Calculated properties

| Compound | Space group | measured | Method | Result |
|---|---|---|---|---|
| C20H13I | R-3, no. 148 | - | r²SCAN+rVV10 | energy above hull 177 meV/atom; cohesive energy 5.42 eV/atom; density 1.83 g/cm³; formation energy with spin-orbit coupling 0.054 eV/atom |
| Ba2GaWO6 | R-3m, no. 166 | - | r²SCAN+U | energy above hull 86 meV/atom; density 7.55 g/cm³ |
| HgMnI2 | R-3m, no. 166 | - | r²SCAN+U+rVV10 | energy above hull 82 meV/atom; density 6.08 g/cm³; formation energy with spin-orbit coupling -0.518 eV/atom |
| CdGeTeO6 | P-31c, no. 163 | - | r2SCAN meta-GGA | energy above hull 0.0 meV/atom; cohesive energy 4.14 eV/atom; density 6.30 g/cm³; formation energy with spin-orbit coupling -1.432 eV/atom |
| C10H18N2O7 | Pc, no. 7 | - | r²SCAN+rVV10 | energy above hull 168 meV/atom; cohesive energy 4.52 eV/atom; density 1.65 g/cm³ |
| PbBi2Fe2TiO9 | Cmm2, no. 35 | - | r²SCAN+U | energy above hull 17 meV/atom; density 7.67 g/cm³; formation energy with spin-orbit coupling -1.776 eV/atom |
| indium(III) selenide | I41md, no. 109 | In2Se3 (P63/mmc): density 5.67 g/cm³; In2Se3 (phase not stated): cohesive energy 3.05 eV per atom (heats of formation) | r²SCAN+rVV10 | energy above hull 46 meV/atom; cohesive energy 3.31 eV/atom; density 4.67 g/cm³ |
| Tl2YPuS4 | P2/m, no. 10 | - | r²SCAN+rVV10 | energy above hull 1 meV/atom; cohesive energy 4.76 eV/atom; density 6.85 g/cm³; formation energy with spin-orbit coupling -1.577 eV/atom |